Computed values

tetragonal InV₂Ti₂ (I4/mmm) was studied in r²SCAN, where its interband ε2 (3 eV) equals 19 and its interband ε2 (5 eV) equals 9.4. trigonal Au₂KCsTe₂ (P-3m1) was studied in r2SCAN+rVV10, where its interband ε2 (3 eV) equals 5.9 and its interband ε2 (5 eV) equals 4.2. rhombohedral Pt₇SrBa₂B₂ (R-3m) was studied in r²SCAN, where its interband ε2 (0.5 eV) equals 45, its interband ε2 (0.75 eV) equals 41, its interband ε2 (1 eV) equals 46, its interband ε2 (1.25 eV) equals 38, its interband ε2 (1.5 eV) equals 23 and its interband ε2 (2 eV) equals 15. Within r²SCAN, cubic SnInBa₂O₆ (Fm-3m) is found to have an interband ε2 (0.5 eV) of 7.2, an interband ε2 (0.75 eV) of 3.0, an interband ε2 (1 eV) of 0.93, an interband ε2 (1.25 eV) of 0.75, an interband ε2 (1.5 eV) of 0.59 and an interband ε2 (2 eV) of 0.20. Within r2SCAN+rVV10, trigonal BiZn₂KRbAs (P3m1) is found to have an interband ε2 (0.5 eV) of 4.4, an interband ε2 (0.75 eV) of 2.9, an interband ε2 (1 eV) of 3.2, an interband ε2 (1.25 eV) of 4.0, an interband ε2 (1.5 eV) of 3.6 and an interband ε2 (2 eV) of 4.1. orthorhombic Al₄AuNiY₂ (Amm2) was studied in r²SCAN, where its interband ε2 (3 eV) equals 13 and its interband ε2 (5 eV) equals 8.1. Within r²SCAN, tetragonal SnZn₂Ag₉ (P4/mmm) is found to have an interband ε2 (3 eV) of 5.4 and an interband ε2 (5 eV) of 4.1. trigonal Pt₇IrRh₄ (P-3m1) was studied in r²SCAN, where its interband ε2 (3 eV) equals 12 and its interband ε2 (5 eV) equals 4.3. cubic Zn₄VHf (F-43m) was studied in r²SCAN, where its interband ε2 (0.5 eV) equals 28, its interband ε2 (0.75 eV) equals 36, its interband ε2 (1 eV) equals 26, its interband ε2 (1.25 eV) equals 20, its interband ε2 (1.5 eV) equals 26 and its interband ε2 (2 eV) equals 31. Within r²SCAN, rhombohedral Al₃La₂Ge (R-3m) is found to have an interband ε2 (3 eV) of 18 and an interband ε2 (5 eV) of 7.6. Within r²SCAN, monoclinic AlNiLa (P2₁/c) is found to have an interband ε2 (3 eV) of 15 and an interband ε2 (5 eV) of 7.1. Within r²SCAN, monoclinic Sc₆Ge₂SbS₃ (C2/m) is found to have an interband ε2 (0.5 eV) of 3.7, an interband ε2 (0.75 eV) of 9.2, an interband ε2 (1 eV) of 12, an interband ε2 (1.25 eV) of 13, an interband ε2 (1.5 eV) of 13 and an interband ε2 (2 eV) of 14.